Simulation summary

Q: What does AM05 give for ThSbSe [P4/nmm]?
A: The cell volume V is 154.7 Å³ and the number of atoms in the cell is 6.

Q: What does DFT (r2SCAN) give for Rb₂HgO₂ [I4/mmm]?
A: The cell volume V (10 atoms) is 243.7 Å³ and the volume per atom is 24.37 Å³.

Task: estimate the HISS result for Mg2HgZnSeTe3 [Cm].
Answer: cell volume V (16 atoms) 492.4 Å³

Task: estimate the r2SCAN+D3(BJ) result for ordered Mg₀.₂₅Zn₀.₇₅Se [R3m].
Answer: cell volume (hexagonal axes) 556.8 Å³, number of atoms in the cell 24 and volume per atom 23.20 Å³

Q: What does hybrid DFT (HSE06) give for Cs₅P₅Se₁₂ [P4̄]?
A: The conventional cell volume (Z = 2) is 1578 Å³.

Q: What does rev-vdW-DF2 give for In3NbP2Cl2 [Fmm2]?
A: The volume of the unit cell is 805.1 Å³ and the number of atoms in the cell is 32.

Q: What does r2SCANh give for ordered Cs₀.₂K₀.₄Na₀.₄LuO₂ [R3̄m]?
A: The unit-cell volume (hexagonal axes) is 886.8 Å³ and the number of atoms in the cell is 60.

Q: What does DFT (PBEsol) give for HfNb₃Co₈Al₄ [Pm3̄m]?
A: The unit cell volume is 206.0 Å³ and the number of formula units Z is 1.

Q: What does HSE06+D3 give for CdIn₂SiAs₄ [I4̄2m]?
A: The unit-cell volume (Z = 2) is 401.8 Å³ and the volume per atom is 25.11 Å³.

Task: estimate the hybrid DFT (HSE06) result for AgZnPS₄ [Pna2₁].
Answer: conventional cell volume (Z = 4) 597.8 Å³

Task: estimate the MACE-MPA-0 (machine-learned potential) result for Al₆As₂PSb₃ [P31m].
Answer: cell volume V 310.4 Å³ and number of atoms in the cell 12

Q: What does PET-OMAD-S (machine-learned potential) give for NaHCl2 [C2/m]?
A: The conventional cell volume (8 atoms) is 184.6 Å³.

Task: estimate the r2SCAN+rVV10 result for LiCu₅I₆ [P3m1].
Answer: unit-cell volume (12 atoms) 322.6 Å³

Q: What does DFT (r2SCAN) give for Sn₃MgS₄ [Pm3̄m]?
A: The unit-cell volume is 183.5 Å³ and the number of formula units Z is 1.

Q: What does DFT (PBEsol) give for IrPdGe₂ [Pmc2₁]?
A: The cell volume (Z = 2) is 124.6 Å³.

Q: What does DFT (r2SCAN) give for TlLaO₃ [P6₃cm]?
A: The cell volume V (Z = 6) is 498.0 Å³.

Task: estimate the r2SCAN+rVV10 result for KAgBi2O4 [C2].
Answer: unit cell volume 268.2 Å³ and number of atoms in the cell 16

Task: estimate the PBE+D3(BJ) result for B₂NAs [Amm2].
Answer: cell volume 101.6 Å³ and number of formula units Z 2

Q: What does r2SCAN+U+rVV10 give for FrVI₃ [P6₃/mmc]?
A: The unit cell volume (Z = 2) is 392.0 Å³ and the volume per atom is 39.20 Å³.

Q: What does r2SCAN+rVV10 give for SrCa₂PuTe₄ [P2/m]?
A: The unit cell volume (8 atoms) is 265.8 Å³.

Q: What does DFT (r2SCAN) give for NbTi₃Si₄ [Pmmm]?
A: The volume of the unit cell is 118.4 Å³, the number of formula units Z is 1 and the volume per atom is 14.80 Å³.

Task: estimate the DFT (r2SCAN) result for Th₂SnO₅ [P4/nmm].
Answer: cell volume V 250.2 Å³ and number of formula units Z 2

Task: estimate the DFT (r2SCAN) result for SrCaCu₄O₄ [I4̄m2].
Answer: cell volume V 278.5 Å³, number of formula units Z 2 and volume per atom 13.92 Å³

Q: What does PET-OMat-S (machine-learned potential) give for TiIr₄Al₃ [I4/mmm]?
A: The volume of the unit cell (16 atoms) is 226.5 Å³ and the volume per atom is 14.16 Å³.

Task: estimate the DFT (PBE) result for Au₃In₂Sn [C2/m].
Answer: conventional cell volume 276.0 Å³, number of formula units Z 2 and volume per atom 23.00 Å³

Task: estimate the DFT (r2SCAN) result for NiSi3P4 [Cm].
Answer: cell volume V 280.0 Å³, number of atoms in the cell 16 and volume per atom 17.50 Å³

Q: What does optB86b-vdW give for orthorhombic PdS₂?
A: The unit cell volume (12 atoms) is 229.2 Å³ and the volume per atom is 19.10 Å³.

Q: What does DFT (PBEsol) give for Pd₂CuAl₃ [P4/mmm]?
A: The cell volume V is 82.16 Å³, the number of formula units Z is 1 and the volume per atom is 13.69 Å³.

Q: What does DFT (PBEsol) give for PdGa [Pm3̄m]?
A: The cell volume (Z = 1) is 28.74 Å³ and the volume per atom is 14.37 Å³.

Task: estimate the MACE-MPA-0 (machine-learned potential) result for FeAg₃ [Pm3̄m] (remark: not the ground state).
Answer: unit-cell volume (4 atoms) 67.03 Å³

Task: estimate the PET-MAD-S 1.6 (machine-learned potential) result for Ta3VSe10 [Amm2].
Answer: unit cell volume (28 atoms) 891.5 Å³

Q: What does DFT (r2SCAN) give for Nb3ZnH [P42/mmc]?
A: The volume of the unit cell (Z = 2) is 143.7 Å³.